1. CaFeSbO5 in C2/c: r²SCAN+U and HSE06 strongest infrared line 694 cm-1, strongest infrared line's intensity 1039 km/mol, total infrared intensity 6092 km/mol, highest polar longitudinal frequency 812 cm-1